DFT results

## Ba2IrSnN (P4/mmm)
r²SCAN+rVV10 results
electrons per atom (filled shells, Sn 5p): 3.4
band centre from the Fermi level (filled shells, Sn 5p): -1.14 eV
electrons per atom (filled shells, N 2p): 4.1
band centre from the Fermi level (filled shells, N 2p): -4.58 eV

## rock salt ScN (Fm3̄m, #225)
r2SCAN results
rms displacement along one axis at 0 K (Sc): 0.038 Å
rms displacement along one axis at 0 K (N): 0.052 Å

## Ga₂Fe₆GeAsTe₆ (P3m1, #156)
r2SCAN results
bulk modulus: 30 GPa

## Hg₅BeSe₄Te₂ (P3m1, #156)
r2SCAN results
remark: without LO-TO splitting
highest zone-center phonon frequency: 464 cm-1

## AgCd2GaS4 (I-42m), at 300 K
r2SCAN results
lattice thermal conductivity within one 100 nm grain (a): 1.4 W/(m K)
lattice thermal conductivity within one 100 nm grain (b): 1.4 W/(m K)
lattice thermal conductivity within one 100 nm grain (c): 1.3 W/(m K)

## Gd₂NBr₃ (P1̄, #2), at 600 K
r²SCAN+rVV10 results
frequency below which heat is carried in 100 nm grains (50%): 31 cm-1
frequency below which heat is carried in 100 nm grains (90%): 484 cm-1

## antifluorite K₂Te
r²SCAN0 results
calculated least direct gap: 3.85 eV

## FrSiH₃ (Pnma, #62)
r²SCAN shifted to the HSE06 gap results
refractive index at long wavelengths: 1.86
electronic permittivity: 3.46
refractive index at 589 nm: 1.96
birefringence at long wavelengths: 0.029
birefringence at 589 nm: 0.033
Abbe number: 9.8

## WRh2 (I41/amd), (001) surface, 11.5 Å film
PBEsol results
work function: 5.0 eV

## AlPd₂Y₃ (P4/mmm, #123)
optB86b-vdW results
remark: doubtful: it includes the strain energy of another functional's geometry
formation energy: -0.7 eV/atom

## La2CoPd3Ge4 (P4mm)
r2SCAN results
unscreened plasma energy of free electrons: 3.90 eV
least unscreened plasma energy over polarisations: 2.27 eV
lowest plasmon: 14.36 eV
plasmonic quality −ε1/ε2 at 633 nm: 0.09
sunlight absorbed by an opaque piece: 43 %
daylight through a 10 nm film: 37 %

## Sr2Ni3CuGe4 (P-4m2)
r2SCAN results
states at the Fermi level per eV per atom of its element (Sr 4d): 0.42
states at the Fermi level per eV per atom of its element (Ni 3d): 0.57
states at the Fermi level per eV per atom of its element (Cu 3d): 0.16
states at the Fermi level per eV per atom of its element (Ge 4s): 0.037
states at the Fermi level per eV per atom of its element (Ge 4p): 0.46

## GaNb₆Ti₂B₇ (Fmm2, #42), middle pair
SevenNet-l3i5 (machine-learned potential) results
interaction energy of the pair (negative for attraction): -0.033 eV

## BiLuO₂ (R3̄m, #166), -0.75% uniaxial strain along [0001]
SevenNet-l3i5 (machine-learned potential) results
volume: 17 Å³/atom

## Rh₂MnV (P4/mmm, #123)
r2SCAN results
interband ε2 (3 eV): 24
interband ε2 (5 eV): 7.4

## film of AlInN₂(010) [Pmc2₁] [wurtzite (10-10)] on vanadium pentoxide (001) [P2₁/m]
r²SCAN+rVV10 results
work of separation: 0.65 J/m²
shortest distance across: 2.27 Å
interface dipole: -2.07 eV